Simulation summary

Formula	Space group	Method	Result
potassium hexafluoroniobate	P42/mcm, #132	r²SCAN	nearest-neighbour bond length d(Nb–F) 1.90 Å; nearest-neighbour bond length d(K–F) 2.60 Å
HfCo2Al5	I4/mmm, #139	r²SCAN	nearest-neighbour bond length d(Co–Al) 2.37 Å; nearest-neighbour bond length d(Hf–Al) 2.79 Å
lithium ammonium monofluorophosphate	P21/c, #14	r2SCAN+rVV10	nearest-neighbour bond length d(N–H) 1.03 Å; nearest-neighbour bond length d(P–O) 1.51 Å; nearest-neighbour bond length d(P–F) 1.60 Å; nearest-neighbour bond length d(Li–O) 1.89 Å
HfPt5Zn4	P4/mmm, #123	r²SCAN	nearest-neighbour bond length d(Pt–Zn) 2.64 Å; nearest-neighbour bond length d(Hf–Pt) 2.84 Å
C5H7I3N2	P-1, #2	r2SCAN+rVV10	nearest-neighbour bond length d(H–N) 1.01 Å; nearest-neighbour bond length d(C–H) 1.08 Å; nearest-neighbour bond length d(C–N) 1.33 Å; nearest-neighbour bond length d(H–I) 2.69 Å; I–I nearest-neighbor distance 2.93 Å
SrCu6Sb2	P4/mmm, #123	r²SCAN	Cu–Cu nearest-neighbor distance 2.50 Å; nearest-neighbour bond length d(Cu–Sb) 2.60 Å; nearest-neighbour bond length d(Sr–Sb) 3.47 Å
La2RuIr3Sb4	P-4m2, #115	r²SCAN	nearest-neighbour bond length d(Ir–Sb) 2.60 Å; nearest-neighbour bond length d(Ru–Sb) 2.66 Å; nearest-neighbour bond length d(La–Sb) 3.44 Å
Cs3TmBi2Se6	C2/m, #12	r2SCAN+rVV10	nearest-neighbour bond length d(Tm–Se) 2.85 Å; nearest-neighbour bond length d(Bi–Se) 2.96 Å; nearest-neighbour bond length d(Cs–Se) 3.54 Å
Ca2Ni3GaGe4	P-4m2, #115	r²SCAN	nearest-neighbour bond length d(Ni–Ge) 2.34 Å; nearest-neighbour bond length d(Ga–Ge) 2.52 Å; nearest-neighbour bond length d(Ca–Ge) 3.09 Å
C12H10Cl2HgN2O4	P-1, #2	r2SCAN+rVV10	nearest-neighbour bond length d(H–O) 1.02 Å; nearest-neighbour bond length d(H–C) 1.08 Å; nearest-neighbour bond length d(C–O) 1.24 Å; nearest-neighbour bond length d(N–C) 1.33 Å; C–C nearest-neighbor distance 1.38 Å; nearest-neighbour bond length d(N–Hg) 2.42 Å
NaLi6TaO6	R-3m, #166	r²SCAN	nearest-neighbour bond length d(Li–O) 1.91 Å; nearest-neighbour bond length d(Ta–O) 2.01 Å; nearest-neighbour bond length d(Na–Li) 2.92 Å
AlB	R3m, #160	r²SCAN	B–B nearest-neighbor distance 1.74 Å; nearest-neighbour bond length d(Al–B) 2.11 Å